Computed values

K8AgAuBr6 [Immm] by PET-OMAD-S (machine-learned potential) → unit-cell volume (Z = 2) 1151 Å³, volume per atom 35.97 Å³